Simulation summary

With r²SCAN, we obtain for tetragonal CrPd6Te2 in I4mm a cell volume V of 330.3 Å³ and a number of formula units Z of 2.
With HSE12s, we obtain for tetragonal Co8Pt in I4/mmm (remark: doubtful: it relaxed to a cell whose proportions differ from the given one's by over 8%) a cell volume V of 235.0 Å³ and a number of formula units Z of 2.
With r²SCAN, we obtain for Pb3Zn4S3Te4 in R3m a cell volume V (hexagonal axes) of 1282 Å³, a number of formula units Z of 3 and a volume per atom of 30.51 Å³.
With r²SCAN, we obtain for rhombohedral Ti5Au2C3 in R-3m a cell volume V (hexagonal axes, Z = 3) of 393.9 Å³ and a volume per atom of 13.13 Å³.
Calculations on cubic mercury(I) iodide in Fm-3m with LDA yield a cell volume V (8 atoms) of 239.0 Å³.
With r²SCAN, we obtain for tetragonal YZrZn2 in P4/mmm a cell volume V (Z = 1) of 81.52 Å³ and a volume per atom of 20.38 Å³.
Calculations on monoclinic GeSiP2H2 in Cm with r²SCAN yield a cell volume V of 210.4 Å³ and a number of formula units Z of 2.
With HSE06, we obtain for hexagonal CdZnSSe in P6_3mc a cell volume V of 194.3 Å³ and a number of formula units Z of 2.
Calculations on NiCmO3 in Pnma with r2SCAN+U yield a cell volume V of 223.6 Å³ and a number of atoms in the cell of 20.
With r²SCAN, we obtain for TaAl in Cmmm a cell volume V (4 atoms) of 66.24 Å³ and a volume per atom of 16.56 Å³.
With r²SCAN, we obtain for hexagonal CaAlAsO in P6_3mc a cell volume V of 148.9 Å³ and a number of formula units Z of 2.
With r2SCAN+rVV10, we obtain for triclinic CsBiCuBr6 in P1 a cell volume V of 299.8 Å³ and a number of atoms in the cell of 9.
With PBEsol, we obtain for tetragonal IrAgSn4 in P4/mmm a cell volume V of 137.7 Å³, a number of atoms in the cell of 6 and a volume per atom of 22.96 Å³.
With r²SCAN, we obtain for SrAu4Ga4 in P42/nmc a cell volume V of 364.0 Å³, a number of atoms in the cell of 18 and a volume per atom of 20.22 Å³.
Calculations on orthorhombic PrCoB4 in Pbam with PBE yield a cell volume V of 247.4 Å³ and a number of atoms in the cell of 24.
With r²SCAN, we obtain for tetragonal Hf5In2Sn in I4/mmm a cell volume V of 342.9 Å³, a number of formula units Z of 2 and a volume per atom of 21.43 Å³.